Computed values

HSE gives palladium at the ruthenium position (14-fold site) in intermetallic Ru<sub>3</sub>AuAl<sub>4</sub> [No. 47] (1-in-12 replacement) a substitution energy of -0.04 eV.

GGA-PBEsol predicts that TlCd2BO3BrCl [R3] has an elastic constant C33 of 22.83 GPa, an elastic constant C44 of 3.79 GPa, a Poisson's ratio (Hill average) of 0.361, a longitudinal speed of sound in a polycrystal of 2.883 km/s, a transverse speed of sound in a polycrystal of 1.346 km/s and an elastic Debye temperature of 154.4 K.

r²SCAN predicts that Li<sub>2</sub>BaSiS<sub>4</sub> [No. 121] (T/K = 300) has a lattice thermal conductivity of 3.2 W/(m K), an isotopically pure lattice thermal conductivity of 3.2 W/(m K), a lattice thermal conductivity in 100 nm grains of 2.1 W/(m K), a lattice thermal diffusivity of 1.9 mm²/s, an isochoric heat capacity of 1.64 MJ/(m³ K) and a heat capacity weighted anharmonic linewidth percent of frequency of 2.6.

HSE gives HfSnSe<sub>3</sub>Te [No. 156] (remark: doubtful: it includes the strain energy of another functional's geometry) a formation energy of -0.82 eV/atom.

r²SCAN gives Bi<sub>8</sub>SiF<sub>6</sub> [No. 1] a net magnetic moment of 0.00 μB/atom.

r²SCAN+rVV10 gives Fm-3m Fe3Al(110) on Pa-3 MgTe2(110) (remark: this method failed a lab check: work of separation) a work of separation of 2.02 J/m².

r²SCAN gives Ni4IrZn3 [Pmma] a mean Bader basin volume (Ni) of 11.3 Å³, a mean Bader basin volume (Ir) of 17.0 Å³ and a mean Bader basin volume (Zn) of 10.9 Å³.

HSE gives the complex formed by hafnium at the silicon position and aluminum at the silicon position in β-Si<sub>3</sub>N<sub>4</sub> [No. 176] (remark: some electrons of Al_Si–Hf_Si(-2) may be the host's own; some electrons of Al_Si–Hf_Si(-3) may be the host's own) a transition level above valence band (-2/-3) of 5.36 eV and a transition level below conduction band (-2/-3) of 0.42 eV.